crystal  space group  system  method  remark  total spin magnetic moment of the cell [μ_B]  maximum local spin moment [μ_B]
Cs₂AgInCl₆  I4/mmm  S atom occupying a Cl lattice site (S_Cl), 1 of 18 replaced  DFT-r2SCAN  -  1  0.558
Cu₂CdSiS₄  I4̄2m  Bi atom occupying a Cd lattice site (Bi_Cd), 1 of 5 replaced  r2SCAN+D3(BJ)-ATM  -  1  0.314
ordered Rb₀.₈K₀.₂I  Immm  neutral I vacancy defect (v_I) (site 3 of 3), supercell of 30 atoms  WC  doubtful  0.000  0.000
MgGeAs₂  I4̄2d  Ti atom occupying a Mg lattice site (Ti_Mg), 1 of 8 replaced  DFT-PBEsol  -  2  1.092
stannite Cu₂ZnGeS₄  -  Co atom occupying a Zn lattice site (Co_Zn), 1 of 4 replaced  DFT-r2SCAN  -  3  2.315
GaAl₂P₃  P3m1  neutral Al on the P site (Al_P) (site 2 of 6), supercell of 48 atoms  DFT-PBEsol  doubtful  0.222  0.030
Ba₃Sr₄O₇  Immm  P atom occupying an O lattice site (P_O) (site 4 of 4), 1 of 14 replaced  AM05  -  0.999  0.677
Cs2TiP2  Ibam  Nb substituting for Ti, 1 in 6  DFT-r2SCAN  -  1  0.290